DFT results

Ag3PdF6 (P21/c) | r²SCAN | high-frequency edge of the phonon DOS: 518 1/cm | maximum longitudinal phonon frequency at the Gamma point: 518 1/cm | mean phonon frequency: 188 1/cm | equivalent Debye temperature for the first phonon frequency moment: 361 K | largest phonon band gap: 59 1/cm | E_ZPE: 35.0 meV per atom
zircon ScVO4, chlorine replacing oxygen (Cl_O) | HSE06 (remark: further charges may be stable) | full width at half maximum of the emission band at 300 K for hole capture at charge 0: 0.73 eV
PbCd2SSe2 (Imm2) | BEEF-vdW | electron effective mass m*: 0.32 m₀
Y4As3S (I4/mmm) | r²SCAN | width of the hyperbolic region: 0.00 eV | mean ε2 over 800–2500 nm (interband only, no Drude term): 1.3
Ba2SrMn2O8 (R-3m) | r²SCAN | lowest optical phonon frequency at Γ (imaginary shown as negative): -55.28 1/cm
VMn5Si2 (R-3m) | r²SCAN | DOS(EF): 0.43 per eV per atom
In2ZrI6 (R-3) | r2SCAN+rVV10 shifted to the HSE06 gap | ordinary refractive index at 589 nm: 4.77 | refractive index nc at 589 nm: 2.69
DyCu2Si2 (I4/mmm) | PBEsol | mean atomic volume: 15.3 Å^3/atom
Ac4PdO7 (C2/m) | r²SCAN | bandgap (r2SCAN, SOC not included): 0.55 eV
Cs2Cu2Sb2Se5 (P-1) | HSE06 | calculated energy gap: 1.63 eV
KNa2Ag3Cl6 (C2/m) | r2SCAN+rVV10 | n-type DOS effective mass: 0.38 m₀ | CB effective density of states at 300 K: 5.8e+18 cm⁻³ | energy offset of the second conduction band from the first: 1.66 eV | hole effective mass: 2.4 m₀ | DOS effective mass m*_DOS (holes): 3.4 m₀ | valence band effective density of states Nv at 300 K: 1.6e+20 cm⁻³
SrRhBi (P21/m) | r2SCAN+rVV10 | resistivity × MFP, worst axis: 251 ×10⁻¹⁶ Ω m²
MgTi (Cmme) | r²SCAN | R at λ = 450 nm: 65 % | R at λ = 550 nm: 67 % | R at λ = 633 nm: 62 % | R at λ = 650 nm: 62 %
CuSbS3 (R-3) | HSE06 | high-frequency relative permittivity: 8.95 | n: 2.99 | optical anisotropy Δn: 0.818 | below-bandgap Fresnel reflectance: 0.249 | electronic polarizability: 17.9 Å³ per formula unit
LaPd4CuIn2 (R-3m) | r²SCAN | absolute value of the nuclear quadrupole coupling constant of copper: 0.360 MHz | highest ν_NQR(Cu): 0.180 MHz | electric field gradient (EFG) Vzz at indium nuclei: 7.90 ×10²¹ V/m² | indium electric field gradient (EFG) asymmetry parameter: 0.00 | absolute value of the nuclear quadrupole coupling constant of indium: 147 MHz | highest ν_NQR(In): 24.6 MHz
NaAcSe2 (R-3m) | r2SCAN+rVV10 | valence-band hole effective mass within the ab plane: 2.2 m₀ | effective hole mass along the crystallographic c axis: 0.81 m₀
BaMg2O3 (Immm), (100) biaxial strain, ε = +1.6% | r²SCAN | energy difference ΔE with respect to the unstrained lattice: 3.397 meV per atom | average in-plane normal stress (+ tensile, − compressive): 2.800 GPa
SbScO3 (R3m) | r²SCAN | polycrystalline shear modulus in the Voigt-Reuss-Hill approximation: 36.53 GPa | isotropic Young's modulus in the Voigt–Reuss–Hill (VRH) scheme: 96.29 GPa | highest phonon frequency at q = 0 for the cell used in the calculation: 735.2 1/cm | Hill-averaged Poisson ratio: 0.318 | isotropic aggregate VP: 5.339 km/s | polycrystalline transverse sound velocity: 2.759 km/s
Li2TcI6 (R-3) | r2SCAN+rVV10 | calculated energy gap: 1.17 eV
KCrV2O7 (P2/c), at 300 K | r2SCAN+U | heat-carrier mean free path (median): 19 nm | median group velocity vg of the heat carriers: 3.0 km/s | median lifetime of heat-carrying phonons: 5.7 ps
Ba4Sb2O (001)/Si (100) heterojunction, lattice match 4 | r2SCAN+rVV10 with HSE06 band edges | valence band offset of Ba4Sb2O with respect to Si: 0.229 eV | conduction band offset of Ba4Sb2O with respect to Si: 0.0694 eV
Lu5Ge3 (P63/mcm) | r²SCAN | resistivity × MFP, worst axis: 44.3 ×10⁻¹⁶ Ω m²
Al (111)/BAs (110) | r2SCAN+rVV10 | interfacial separation: 2.09 Å
La2Cu3Si3 (Amm2) | r²SCAN | K0: 100 GPa
Cs2Pd(NO2)2Cl2 (P-1) | r²SCAN | mean atomic volume: 24.4 Å^3/atom
Rb2Zr3Te6 (C2/m) | r²SCAN | mean atomic volume: 35.4 Å^3/atom
Hf3Ga2 (P4/mbm), +3% biaxial strain in (001), no Poisson relaxation | mBEEF | calculated energy gap: 0.00 eV
Y4Hf2As5P (Cm), +2.4% uniaxial strain along [010] | r²SCAN | density of states within about 0.4 eV of the Fermi energy: 0.270 states/eV per atom | energy difference ΔE with respect to the unstrained lattice: 5.708 meV per atom | uniaxial stress (tension positive): 3.411 GPa
MgZrSb2 (Imm2) | r2SCAN+rVV10 | ⟨V_Bader⟩(Mg): 6.7 Å3 | ⟨V_Bader⟩(Zr): 16.3 Å3 | ⟨V_Bader⟩(Sb): 39.9 Å3
Cs3Ag2Br7 (I4/mmm) | r2SCAN+rVV10 | mean atomic volume: 33.9 Å^3/atom
NaCl (100)/cubic C (100) interface | r2SCAN+rVV10 | minimum atom–atom distance between film and substrate: 2.58 Å
Hf3Pd12Cu (P4/mmm) | r²SCAN | mean ε2 over 800–2500 nm (interband only, no Drude term): 20